DFT results

Pd3As2 (Ibam)
functional: DFT-PBEsol
unit cell volume (20 atoms): 325.1 Å³
volume per atom: 16.26 Å³

layered double perovskite BaLaCo2O6
functional: SevenNet-0 (machine-learned potential)
unit cell volume (10 atoms): 122.1 Å³

Br1 Cl1 Rb2 (P4mm)
functional: DFT-PBE
unit cell volume: 413.3 Å³
number of formula units Z: 3

In1 K2 S4 Sc1 (P-3m1)
functional: vdW-DF-cx
unit cell volume: 185.6 Å³
number of atoms in the cell: 8

Ca2 Se1 Te1 (R-3m)
functional: DFT (LDA)
unit cell volume (hexagonal axes): 325.3 Å³
number of formula units Z: 3
volume per atom: 27.11 Å³

Sc3MoO6 (R-3)
functional: r2SCAN+U
unit cell volume (hexagonal axes, Z = 6): 723.6 Å³

C1 I2 Sc2 (P-3m1)
functional: r2SCAN+rVV10
unit cell volume: 115.6 Å³
number of formula units Z: 1

Ga1 Ge1 Nb1 (Fdd2)
functional: DFT-r2SCAN
unit cell volume (Z = 8): 390.7 Å³

Hf3 Nb6 Se1 (Cmcm)
functional: r2SCAN+rVV10
unit cell volume (Z = 4): 752.0 Å³

Co1 Fe1 (P-6m2)
functional: DFT (LDA)
remark: doubtful
unit cell volume: 19.23 Å³
number of atoms in the cell: 2
volume per atom: 9.613 Å³

Bi1 Br1 O2 Sr1 (Pnma)
functional: HSE06+D3
unit cell volume (20 atoms): 401.2 Å³

Ag2 Cs2 Po4 Zr1 (C222)
functional: r2SCAN+rVV10
unit cell volume: 687.8 Å³
number of formula units Z: 2

I1 La1 N2 Th1 (I4mm)
functional: r2SCAN+rVV10
unit cell volume (Z = 2): 238.9 Å³

Sc2Zr2Fe2SiGe3 (Cm)
functional: DFT-PBEsol
unit cell volume (20 atoms): 324.1 Å³

titanium ditelluride (R3m)
functional: rev-vdW-DF2
unit cell volume (hexagonal axes): 243.3 Å³
number of atoms in the cell: 9
volume per atom: 27.03 Å³

Co2 Mn3 O8 (Pmn2_1)
functional: r2SCAN+U
unit cell volume: 263.4 Å³
number of atoms in the cell: 26

Nb2 O8 Ti1 W1 (Cm)
functional: DFT-r2SCAN
unit cell volume (Z = 2): 303.8 Å³

As1 Ga5 N2 P2 (C222_1)
functional: DFT-PBEsol
remark: doubtful: it relaxed to a cell whose proportions differ from the given one's by over 8%
unit cell volume (40 atoms): 661.5 Å³

Hf1 Mo1 N2 Zr1 (R3m)
functional: r2SCAN+SOC
unit cell volume (hexagonal axes, Z = 3): 195.5 Å³

Au2 S1 Sn1 Te2 (P3m1)
functional: DFT-r2SCAN
unit cell volume (Z = 1): 143.1 Å³

dolomite-type MgCdC2O6 (R-3)
functional: PET-OMAD-S (machine-learned potential)
unit cell volume (hexagonal axes): 309.0 Å³
number of formula units Z: 3
volume per atom: 10.30 Å³

Mg5 S6 Zn1 (C2/m)
functional: DFT-r2SCAN
unit cell volume: 415.2 Å³
number of atoms in the cell: 24

C1 N2 Ta6 (P312)
functional: DFT-HSE06
unit cell volume (Z = 1): 120.0 Å³
volume per atom: 13.33 Å³

Cr1 Si4 Ta1 Ti4 (P3m1)
functional: DFT-PBEsol
unit cell volume: 164.6 Å³
number of atoms in the cell: 10
volume per atom: 16.46 Å³

Au6 Ga3 Nb1 Ta2 (Cmmm)
functional: DFT-PBEsol
unit cell volume (Z = 2): 402.4 Å³
volume per atom: 16.77 Å³

Ga2 Hg2 Sr1 (I4/mmm)
functional: DFT-HSE06
unit cell volume: 244.3 Å³
number of atoms in the cell: 10

Al1 Ge1 P1 (P3m1)
functional: optPBE-vdW
unit cell volume: 132.2 Å³
number of atoms in the cell: 6

Cd1 Se1 Te2 Zn2 (Cm)
functional: Stillinger-Weber (force field)
unit cell volume (Z = 2): 336.6 Å³
volume per atom: 28.05 Å³

LiCrAmF6 (P21/c)
functional: r2SCAN+U
unit cell volume: 470.9 Å³
number of formula units Z: 4

Zr2In3 (P4/m)
functional: DFT-r2SCAN
unit cell volume: 221.6 Å³
number of formula units Z: 2
volume per atom: 22.16 Å³

Mn1 Mo3 (R-3m)
functional: DFT-PBE
unit cell volume (hexagonal axes, Z = 3): 177.0 Å³

Cl3 In1 Ni1 (P6_3/mmc)
functional: r2SCAN+U+rVV10
unit cell volume: 232.0 Å³
number of atoms in the cell: 10
volume per atom: 23.20 Å³